Formula; Space group; System; Functional; Result
Ti2VO5; Cc; -; r2SCAN+U; "largest atomic moment 1.52 μB; magnetisation 0.00 T; lead of parallel spins over the best other order -17.3 meV per magnetic atom"
MgMnGe2O6; C2/c; -; r2SCAN+U; bulk modulus 122 GPa
PbTi2O5; Pmmn; at 300 K; DFT (r2SCAN); "cubic forces at classical thermal displacements percent of harmonic 16; four phonon percent of heat carrying phonons scattering 16; tunnelling percent of conductivity 16"
K2AcLaTe4; P2/m; -; r2SCAN+D3(BJ); "lowest optical phonon at the zone centre (negative if imaginary) 41.74 cm⁻¹; mean electronic relative permittivity 5.446; long-wavelength refractive index (mean over directions) 2.334"
Lu2Si2O7; C2/m; at 4.5 GPa; r2SCAN+D3(BJ)-ATM; hole mass (harmonic mean over directions) 2.608 m_e
Fe12GaSi3; R-3m; -; DFT (r2SCAN); "mean Bader charge (Fe) 0.05 e; mean Bader charge (Ga) -0.02 e; mean Bader charge (Si) -0.17 e"
Co13Ga9; C2/m; -; DFT (r2SCAN); "magnetisation 0.66 T; spin polarisation at Fermi level -29 %"
Y2Cu15Al2; R-3m; -; DFT (r2SCAN); formation energy -0.18 eV/atom
Ba2NdBiO6; C2/m; electrons; r2SCAN with spin–orbit coupling; "Seebeck coefficient at 300 K (doping 1e+18 per cm³) -387 μV/K; Seebeck coefficient at 300 K (doping 1e+19 per cm³) -200 μV/K; Seebeck coefficient at 300 K (doping 1e+20 per cm³) -87 μV/K; Seebeck coefficient at 300 K (doping 1e+21 per cm³) -34 μV/K"
Zr2FeN; P6_3/mmc; double counting: fixed, bands: pbesol, kelvin: 600; PBEsol+DMFT at 600 K with a fixed double counting, paramagnetic; "paramagnet's gap by DMFT 0.0 eV; mass enhancement by DMFT 1.75; electronic heat capacity coefficient γ by DMFT, per formula unit 9.5 mJ/(mol K²); paramagnet's largest lasting local moment along one axis by DMFT 0.62 μB; largest instantaneous local moment along one axis by DMFT 1.85 μB"
La4AlGa3O12; P-1; -; MACE-MPA-0 (machine-learned potential); "shear modulus (Hill average) 84.16 GPa; Young's modulus (Hill average) 216.4 GPa; highest zone-centre vibration of the computed cell 662.1 cm⁻¹; energy of mixing from LaGaO3 and LaAlO3 in the Pnma structure 5.328 meV/atom; Poisson's ratio (Hill average) 0.286; longitudinal speed of sound in a polycrystal 6.402 km/s"
AgAu5Al4; Immm; -; DFT (r2SCAN); resistivity times mean free path along worst axis 15.3 ×10⁻¹⁶ Ω m²
PrVOSe2; C2/m; -0.5% biaxial strain in the (001) plane; PBEsol+DMFT; "largest lasting moment of a d shell in the paramagnet 2.121 μB; largest instantaneous moment of a d shell 2.500 μB"
V6AlP; Pm-3; -; DFT (r2SCAN); "elastic constant (C11) 332 GPa; elastic constant (C12) 123 GPa; elastic constant (C44) 76.6 GPa"
Ta2FeCo9; P4/mmm; -; DFT (r2SCAN); "field gradient Vzz (Ta) -0.95 ×10²¹ V/m²; field gradient's asymmetry (Ta) 0.00; quadrupole coupling size (Ta) 72.8 MHz; highest NQR line (Ta) 15.6 MHz; field gradient Vzz (Fe) 0.25 ×10²¹ V/m²; field gradient's asymmetry (Fe) 0.00"
iridarsenite (iridium diarsenide); P2_1/c; T/K = 300; DFT (r2SCAN); "frequency below which heat is carried (50%) 71 cm-1; frequency below which heat is carried (90%) 142 cm-1"
Ni3Sn4(20-1)/Cu(111) junction, coincidence cell 3; -; -; r2SCAN+rVV10; "work of separation 2.48 J/m²; shortest distance across 2.42 Å; contact potential -0.460 eV"
silicon; C2/m; -; PET-OMat-S (machine-learned potential); lowest optical phonon at the zone centre (negative if imaginary) 105.2 cm⁻¹
sodium pentasulfide; Pnma; -; DFT (r2SCAN); isochoric specific heat at 298 K 0.766 J/(g K)
GdRu2Si2; I4/mmm; -; DFT (r2SCAN); "resistivity times mean free path along worst axis 16.5 ×10⁻¹⁶ Ω m²; spin polarisation of current 20 %"
MgInBi2; P4/mmm; -; r2SCAN+rVV10; states at Fermi level with spin-orbit coupling 0.50 per eV per atom
Y2Ni4AuGe3; P-4m2; -; DFT (r2SCAN); bulk modulus 134 GPa
La2Pd4As3Te; P-4m2; -; DFT (r2SCAN); states at the Fermi level per eV per atom of its element (Te 5p) 0.35
Fe3Co2Al3; R3m; -; DFT (r2SCAN); "shear modulus 84 GPa; Young's modulus 216 GPa"